Compound; Symmetry; Method; Result
Au2 Ba6 Pd1 Pt1; R3, no. 146; DFT (r2SCAN); "C11 34.4 GPa; C12 17.6 GPa; C13 18.1 GPa; C33 36.4 GPa; C44 11.9 GPa; C14 -0.7 GPa"
ZnGa7; Fm-3m; DFT (r2SCAN); "C11 66.0 GPa; C12 57.5 GPa; C44 7.5 GPa"
Cr2 Ga1 Mo1; Ama2, no. 40; DFT (r2SCAN); "C44 113 GPa; C55 97.6 GPa; C66 88.9 GPa"
Cr8 Nb3 W1; P3m1, no. 156; DFT (r2SCAN); "C11 287 GPa; C12 155 GPa; C13 149 GPa; C33 332 GPa; C44 63.2 GPa; C14 0.0 GPa"
As2 Rh1 Sr1; Cmcm, no. 63; DFT (r2SCAN); "C44 16.9 GPa; C55 24.1 GPa; C66 40.9 GPa"
Ti2VFe; P4/mmm; DFT (r2SCAN); "C11 261 GPa; C12 63.4 GPa; C13 103 GPa; C33 260 GPa; C44 69.9 GPa; C66 65.6 GPa"
Al2 Ni1 Rh1; P4/mmm, no. 123; DFT (r2SCAN); "C11 278 GPa; C12 144 GPa; C13 164 GPa; C33 251 GPa; C44 128 GPa; C66 125 GPa"
C24H28B2CaN16O2; P-1; r2SCAN+rVV10; "C44 8.2 GPa; C55 7.7 GPa; C66 10.4 GPa; C14 -3.0 GPa; C15 0.4 GPa; C16 3.1 GPa"
Dy1 Pt2 Si1; Pnma, no. 62; DFT (r2SCAN); "C11 243 GPa; C12 132 GPa; C13 109 GPa; C22 340 GPa; C23 112 GPa; C33 196 GPa"
La3 Pd1 Si3; C2/m, no. 12; DFT (r2SCAN); "C11 125 GPa; C12 51.0 GPa; C13 45.2 GPa; C22 126 GPa; C23 52.6 GPa; C33 128 GPa"
Ca1 Ga4 Pt2 Sr1; Amm2, no. 38; DFT (r2SCAN); "C11 94.4 GPa; C12 76.2 GPa; C13 30.1 GPa; C22 148 GPa; C23 44.1 GPa; C33 80.4 GPa"
Co2 O24 P6 Te1 Ti3; R3, no. 146; r2SCAN+U; "C11 213 GPa; C12 94.9 GPa; C13 56.0 GPa; C33 127 GPa; C44 53.8 GPa; C14 -2.2 GPa"
Co1 O8 S2 Sr1; R-3, no. 148; r2SCAN+U; "C11 135 GPa; C12 47.5 GPa; C13 43.7 GPa; C33 85.2 GPa; C44 44.4 GPa; C14 9.5 GPa"
As2 W1; C2/m, no. 12; DFT (r2SCAN); C46 32.9 GPa
CuH2C10O4F12; P-1, no. 2; r2SCAN+rVV10; "C45 -4.1 GPa; C46 0.8 GPa; C56 -1.2 GPa"
Be1 Br4 Tl2; P2_1/m, no. 11; r2SCAN+rVV10; "C44 7.4 GPa; C55 8.7 GPa; C66 2.6 GPa; C15 -4.6 GPa; C25 0.1 GPa; C35 3.5 GPa"
Co1 Ge2 In3 Y3; P-62m, no. 189; DFT (r2SCAN); "C11 146 GPa; C12 46.0 GPa; C13 49.2 GPa; C33 152 GPa; C44 71.9 GPa"
B2 Nb2 Ru1; P4/mnc, no. 128; DFT (r2SCAN); "C11 505 GPa; C12 149 GPa; C13 204 GPa; C33 423 GPa; C44 177 GPa; C66 171 GPa"
B2 C2 Tb1; P4/mbm, no. 127; DFT (r2SCAN); "C11 527 GPa; C12 207 GPa; C13 46.8 GPa; C33 237 GPa; C44 99.5 GPa; C66 185 GPa"
Ge2 P1 Sc6 Se3; C2/m, no. 12; DFT (r2SCAN); "C11 182 GPa; C12 35.3 GPa; C13 37.6 GPa; C22 157 GPa; C23 63.6 GPa; C33 155 GPa"
Cs2 In1 K1 Sb2; Ibam, no. 72; r2SCAN+rVV10; "C11 22.8 GPa; C12 10.0 GPa; C13 6.2 GPa; C22 28.4 GPa; C23 11.6 GPa; C33 34.2 GPa"
SrPdAu; Imma; DFT (r2SCAN); "C44 42.0 GPa; C55 40.6 GPa; C66 25.0 GPa"
Ca2Rh4GaSn3; P-4m2; DFT (r2SCAN); "C11 132 GPa; C12 80.1 GPa; C13 102 GPa; C33 143 GPa; C44 24.8 GPa; C66 36.2 GPa"
TbFe2Ge2; I4/mmm; DFT (r2SCAN); "C11 174 GPa; C12 95.8 GPa; C13 73.3 GPa; C33 196 GPa; C44 56.9 GPa; C66 85.3 GPa"